First-principles data

| Compound | Symmetry | Method | Remark | Result |
|---|---|---|---|---|
| PdCrO4 | I41md, #109 | MGGAC | - | total spin moment 2.00 μB per formula unit |
| HfRhZn | Cmcm, #63 | r²SCAN+rVV10 | - | net moment 0.00 μB/formula unit |
| CsRb2Co2F9 | P63/mmc, #194 | DFT-r2SCAN | another spin order may be lower | total magnetic moment per formula unit 7.99 μB |
| Co3Ni | C2/m, #12 | DFT (LDA) | - | magnetic moment 5.29 μB/formula unit |
| TaFePtPd | I-4m2, #119 | DFT-r2SCAN | another spin order may be lower | total spin moment 2.10 μB per formula unit |
| Fe4Pt5Zn | P4/mmm, #123 | DFT-r2SCAN | - | magnetic moment per formula unit 14.47 μB |
| FeAl2O4 | I41/amd, #141 | r²SCANh | - | net magnetic moment 0.00 μB per formula unit |
| Ca2WO5 | Pna21, #33 | r²SCAN+U | - | total magnetic moment per formula unit 0.00 μB |
| MgCd2Nd | Fm-3m, #225 | r²SCAN-L | another spin order may be lower | magnetic moment per formula unit 3.63 μB |
| Ag4CdSi2S7 | Cc, #9 | DFT-r2SCAN | - | total magnetic moment 0.00 μB per formula unit |
| BaTiIr6Si4 | P6/mmm | DFT-PBE | another spin order may be lower | magnetic moment 0.89 μB per formula unit |
| Ga2AlAs3 | Imm2 | DFT-r2SCAN | - | magnetic moment per formula unit 0.00 μB |
| Li3PtSi | R3m, #160 | DFT-r2SCAN | - | total magnetic moment 0.00 μB per formula unit |
| TeCl3F3 | R3, #146 | r²SCAN+D4 | - | total spin moment 0.00 μB/formula unit |
| Cu2MnSn | Fm-3m, #225 | DFT-PBEsol | - | net magnetic moment 3.8 μB/formula unit |
| NaZrTcH6 | F-43m, #216 | DFT-r2SCAN | - | net moment 0.00 μB/formula unit |
| CuPtF6 | P-1, #2 | DFT-HSE06 | - | magnetic moment per formula unit 1.00 μB |
| α-CoI2 | P-3m1, #164 | DFT (LDA) | not the ground state | net magnetic moment 1.00 μB/formula unit |
| AlOI | Pca21 | r²SCAN+D4 | - | total spin moment per formula unit 0.00 μB |
| LiMnP4O12 | P1, #1 | r²SCAN+U | - | total spin moment 0.00 μB per formula unit |
| Na2CS3 | C2/c, #15 | r²SCAN+rVV10 | - | total magnetic moment per formula unit 0.00 μB |
| FePS3 | C2/m, #12 | optB88-vdW | other calculations of this phase find no net moment | net magnetic moment per formula unit 3.95 μB |
| Lu2YBi3 | P63/mcm | DFT-r2SCAN | - | magnetic moment 0.00 μB per formula unit |
| Pt2Pd2Ni5 | C2/m, #12 | DFT-r2SCAN | - | magnetic moment 5.61 μB/formula unit |
| chalcopyrite BeSnP2 | - | DFT-HSE06 | - | net moment 0.00 μB per formula unit |
| VO2 | Pnma, #62 | DFT-PBEsol | - | net magnetic moment 1.00 μB/formula unit |
| AuInSe2 | Ibam | r²SCAN+rVV10 | - | magnetic moment per formula unit 0.00 μB |
| Sr3NPo | Pm-3m | r²SCAN+rVV10 | - | total spin moment 0.00 μB/formula unit |
| KAcO2 | P63/mmc | DFT-PBEsol | - | total magnetic moment per formula unit 0.00 μB |
| monoclinic CuF2 | - | vdW-DF-cx | in its own antiferromagnetic order | total magnetic moment 0.00 μB/formula unit |
| Na3LaBi2 | I-42d | r²SCAN+rVV10 | - | net moment 0.00 μB per formula unit |
| L10 CoPt | P4/mmm | optB88-vdW | - | magnetic moment 2.17 μB per formula unit |